Calculations on La3ONS2 in C2/m (at 600 K) with r2SCAN meta-GGA yield a phononic part of the thermal conductivity of 2.4 W m⁻¹ K⁻¹, a lattice contribution to thermal conductivity in the isotopically pure limit of 2.4 W m⁻¹ K⁻¹, a lattice thermal conductivity at a crystallite size of 100 nm of 1.9 W m⁻¹ K⁻¹, a thermal diffusivity of the lattice of 1.4 mm²/s, an isochoric volumetric heat capacity of 1.74 MJ/(m³ K) and a specific-heat-weighted anharmonic phonon linewidth in percent of frequency of 3.9. Calculations on praseodymium tribromide in P63/m, no. 176 with r2SCAN and r2SCAN+rVV10 yield a static relative permittivity of 8.6. Calculations on holes in the valence band of cuprite-type disilver oxide with r2SCAN+SOC (remark: The undoped crystal's own electrons and holes change the coefficient by 10 μV/K or more up to 10¹⁹ per cm³ at 300 K, up to 10²⁰ at 600 K and up to 10²⁰ at 900 K, and the second set's often at heavier doping and lower temperature too. Those values, of which some even have their sign reversed, hang on the gap, and on giving electrons and holes the same relaxation time. r2SCAN usually makes a gap too narrow. HSE06 gives these bands a gap of 0.99 eV) yield a 300 K Seebeck coefficient when doped to 1e+18 carriers per cubic centimeter of 29 μV K⁻¹, a 300 K Seebeck coefficient when doped to 1e+19 carriers per cubic centimeter of 228 μV K⁻¹, a 300 K Seebeck coefficient when doped to 1e+20 carriers per cubic centimeter of 114 μV K⁻¹ and a 300 K Seebeck coefficient when doped to 1e+21 carriers per cubic centimeter of 72 μV K⁻¹. Calculations on C1 Mg1 Sc3 in P63/mmc, no. 194 with r2SCAN meta-GGA yield an electronic DOS at the Fermi energy of 0.38 per eV per atom.